{"formula": "K₂NiO₂", "sg": "I4/mmm, tetragonal", "xc": "r2SCAN+U", "vibrational Helmholtz free energy at 50 K [meV atom⁻¹]": 43, "vibrational Helmholtz free energy at 100 K [meV atom⁻¹]": 39, "vibrational Helmholtz free energy at 200 K [meV atom⁻¹]": 22, "vibrational Helmholtz free energy at 298 K [meV atom⁻¹]": -6, "vibrational Helmholtz free energy at 600 K [meV atom⁻¹]": -132, "vibrational Helmholtz free energy at 1000 K [meV atom⁻¹]": -356}
{"formula": "Ag₅TiS₄", "sg": "P-1, triclinic", "xc": "r2SCAN+rVV10", "formation energy from the elements [eV per atom]": -0.5}
{"formula": "EuPdIn₄", "sg": "Cmcm, orthorhombic", "xc": "r2SCAN meta-GGA", "n(In 5s) per atom summed over filled states": 1.1, "In 5s-band center vs. EF (occupied states) [eV]": -5.53, "n(In 5p) per atom summed over filled states": 1.9, "In 5p-band center vs. EF (occupied states) [eV]": -2.96}
{"formula": "ScCuGa2", "sg": "Cmcm", "xc": "r2SCAN meta-GGA", "closest Cu–Ga contact distance [Å]": 2.35, "closest Sc–Cu contact distance [Å]": 2.91}